Calculated properties

At the r2SCAN+rVV10 level, TlMgSbS₃ in P2₁/m, #11 shows an energy separation ΔE to the next valence band of 0.27 eV.

According to r²SCAN, Th₂N₂Te in I4/mmm, #139 has an energy separation ΔE to the next valence band of 0.00 eV.

According to r²SCAN, anti-B-sesquioxide-type trimagnesium dinitride has an energy separation ΔE to the next valence band of 0.00 eV.

According to r2SCAN+rVV10, Rb₂As₃ in Fmmm, #69 has an energy separation ΔE to the next valence band of 0.74 eV.

According to r²SCAN, Cs₂HAsO₄·2H₂O in P2₁/c, #14 has an energy separation ΔE to the next valence band of 0.00 eV.

According to r2SCAN+rVV10, SrPr₂Se₄ in I4̄2d, #122 has an energy separation ΔE to the next valence band of 0.00 eV.

According to r2SCAN+rVV10, BiAsSe₃ in R3m, #160 has an energy separation ΔE to the next valence band of 0.35 eV.

At the r²SCAN level, PtGeS in Pca2₁, #29 shows an energy separation ΔE to the next valence band of 0.00 eV.

According to r²SCAN, Cs2AgLuF6 in Fm-3m has an energy separation ΔE to the next valence band of 0.00 eV.

At the r2SCAN+rVV10 level, K₃Sm₂DyS₆ in C2/m, #12 shows an energy separation ΔE to the next valence band of 0.00 eV.

At the r²SCAN level, CaLaGa3OS6 in P21 shows an energy separation ΔE to the next valence band of 0.00 eV.

According to r2SCAN+rVV10, CsLaSiS₄ in P2₁/m, #11 has an energy separation ΔE to the next valence band of 0.02 eV.

According to r2SCAN+rVV10, C₂₂H₁₈Ag₄N₄O₈ in P1̄, #2 has an energy separation ΔE to the next valence band of 0.01 eV.

At the r2SCAN+rVV10 level, K3ErBi2S6 in C2/m shows an energy separation ΔE to the next valence band of 0.21 eV.

According to r²SCAN, Li₃Pm₂ErSe₆ in C2/m, #12 has an energy separation ΔE to the next valence band of 0.09 eV.

At the r2SCAN+rVV10 level, K₂Cu₂TiTe₄ in C222, #21 shows an energy separation ΔE to the next valence band of 0.64 eV.